Simulation summary

formula  symmetry  case  functional  result
CaFe2O4-type SrY$_{2}$O$_{4}$  -  Cd replacing Y (Cd$_{Y}$)  r2SCAN, against HSE06's band edges  E$_{A}$ − E$_{V}$ 0.95 eV; energy separation between the deepest defect level and the nearest band edge 0.95 eV
ordered MgSe$_{0.75}$S$_{0.25}$  R3m  N replacing Se (N$_{Se}$)  r2SCAN+rVV10, against HSE06's band edges  E$_{A}$ − E$_{V}$ 1.11 eV; energy separation between the deepest defect level and the nearest band edge 1.11 eV; defect emission peak energy 1.98 eV; classical energy barrier to non-radiative capture at the defect 1.64 eV